DD-RSH-CAM predicts that a substitutional Cl impurity at the O site in Sr2Ge3O8 (space group No. 12) (atomic position 4i: 0.4, 0, 0.53) (remark: further charges may be stable) has a (0/+) defect level above the top of the valence band of 5.59 eV, a (0/+) defect level below the bottom of the conduction band of 0.89 eV, a (−/0) defect level above the top of the valence band of 5.79 eV and a (−/0) defect level below the bottom of the conduction band of 0.68 eV. HSE06 predicts that As on Se's site in Ag2SiSe3 (space group P21/c) (site 4e at 0.34 0.18 0.02) has a (−/0) defect level above the top of the valence band of 0.68 eV and a (−/0) defect level below the bottom of the conduction band of 1.00 eV. r2SCAN+rVV10 with HSE06 band edges predicts that a substitutional Mg impurity at the Na site in Na2AuSb (space group No. 63) (remark: further charges may be stable) has a (0/+) defect level above the top of the valence band of 0.66 eV and a (0/+) defect level below the bottom of the conduction band of 0.01 eV. r2SCAN with HSE06 band edges predicts that a substitutional La impurity at the Sr site in Sr7GeN6 (space group No. 60) (Wyckoff position 8d at (0.2, 0.39, 0.12)) has a (0/+) defect level above the top of the valence band of 2.14 eV and a (0/+) defect level below the bottom of the conduction band of 0.01 eV.